Computed values

According to r²SCAN, Na2PH (Cmcm) has an E(VB) − E(VB−1) of 0.00 eV.

At the PBEsol level, a neutral Nb-on-Rh antisite in tetragonal Nb2RhCo2 (No. 127) (30-atom cell, from the pure elements) shows a formation energy of 0.77 eV.

At the r²SCAN level, Ag4Ru6O19 (I23) shows a plasma energy of 1.09 eV, an rms Fermi velocity ⟨v_F²⟩^(1/2) of 1.12 ×10⁵ m/s, a bulk resistivity × electron mean free path of 50.2 ×10⁻¹⁶ Ω m² and a current spin polarization of -12 %.

At the r²SCAN level, orthorhombic MnAl2Ge (No. 63) shows a magnetic moment of 0.00 μB per atom.

According to HSE06, orthorhombic Ba5Bi4 (No. 64) (at 1 GPa) has a computed lowest direct bandgap of 0.847 eV.

According to PBEsol, orthorhombic CaMg2CdO4 (No. 65) has a v_t (polycrystal) of 4.043 km/s and a Θ_D (elastic) of 590.9 K.

At the PBEsol level, hexagonal PtTe(10-10) (No. 194) (3.7 Å film) shows a vacuum work function of 4.63 eV.

According to r²SCAN+rVV10, tetragonal CuAu2TaTe4 (No. 111) has a cell volume per atom of 28.4 Å^3/atom.

At the HSE06 + SOC level, holes in Ag2CdSiTeSe3 (Cm) shows a thermoelectric power (TEP) at 600 K with doping of 1e+18 per cubic centimetre of 679 μV K⁻¹, a thermoelectric power (TEP) at 600 K with doping of 1e+19 per cubic centimetre of 480 μV K⁻¹, a thermoelectric power (TEP) at 600 K with doping of 1e+20 per cubic centimetre of 283 μV K⁻¹ and a thermoelectric power (TEP) at 600 K with doping of 1e+21 per cubic centimetre of 95 μV K⁻¹.

At the r²SCAN+D3(BJ) level, CsKNaLiTe2 (Pmm2) shows a one-third of the trace of the high-frequency dielectric tensor of 4.052 and a static refractive index n(0) averaged over directions of 2.013.

At the PET-MAD-S 1.6 (machine-learned potential) level, Zn5S3Te2 (I-4m2) shows a bulk modulus K of 62 GPa.

According to EV93, a sheet of CoSe (two layers, turned 180°, Se over Se) has an electronic density of states near the Fermi level (within about 0.2 eV) of 0.976 states/eV per atom.

At the r²SCAN+rVV10 level, rhombohedral ZnIn2Ga2As4Te (No. 160) shows a ρ of 5.53 g/cm^3, an energy above the convex hull of competing phases of 41 meV atom⁻¹ and an E_coh per atom of 3.17 eV per atom.

At the r²SCAN level, Zr3CoRu2 (P4/mmm) shows a shear modulus μ of 79.2 GPa, a Young's modulus of elasticity of 206 GPa, a negative ratio of transverse to axial strain of 0.30, a ρ of 8.66 g/cm^3, an incompressibility K of 169 GPa and a universal elastic anisotropy index of 0.21.

According to r²SCAN, PuPb3 (Pm-3m) has a Pu-projected spin moment magnitude from a calculation with spin-orbit coupling of 5.16 μ_B.

At the r²SCAN level, triclinic C6H22Br4N2Sn (No. 2) (at 3 GPa) shows a computed lowest direct bandgap of 4.629 eV.

According to r²SCAN, Mg2Ag2Zn (C2/m) has a zz component of the Zn electric-field-gradient tensor in its principal axis system of 1.79 ×10²¹ V/m², a zinc electric field gradient (EFG) asymmetry parameter of 0.17, a magnitude of the Zn quadrupole coupling constant of 5.28 MHz and a maximum zinc nuclear quadrupole resonance (NQR) frequency of 1.58 MHz.

At the r²SCAN+rVV10 level, triclinic C11H14BrNO3S (No. 2) shows an energy above the convex hull of 221 meV atom⁻¹, an E_coh per atom of 4.61 eV per atom and a ρ of 1.73 g/cm^3.

According to r²SCAN, orthorhombic In3AsO7 (No. 20) has a cell volume per atom of 11.4 Å^3/atom.

At the r²SCAN level, tetragonal LaHfCu (No. 129) shows a zz component of the La electric-field-gradient tensor in its principal axis system of -21.9 ×10²¹ V/m², a lanthanum electric field gradient (EFG) asymmetry parameter of 0.00, a magnitude of the La quadrupole coupling constant of 109 MHz, a maximum lanthanum nuclear quadrupole resonance (NQR) frequency of 23.4 MHz, a zz component of the Hf electric-field-gradient tensor in its principal axis system of 16.9 ×10²¹ V/m² and a hafnium electric field gradient (EFG) asymmetry parameter of 0.00.

At the r²SCAN level, the 193Ir Mössbauer spectrum of hexagonal Ba2IrGa3 (No. 194) shows an Ir isomer shift relative to Ir metal of 0.01 mm/s.

At the r²SCAN level, CaPt2Al2 (I4/mmm) shows a density of states at the Fermi level of 0.39 per eV per atom.

At the HSE06 level, an O-site vacancy in alpha-SnO (No. 129) (remark: shallow levels aren't counted) shows a highest stable charge state q_max of 2 e and a min. stable charge state of 0 e.

At the r²SCAN with HSE06 band edges level, a substitutional C impurity at the O site in orthorhombic PbUO2(SeO3)2 (No. 26) (site 4c at 0.35 0.35 0.61, in the growth that favours it most) (remark: further charges may be stable) shows a defect formation enthalpy with the Fermi energy at midgap of 4.71 eV.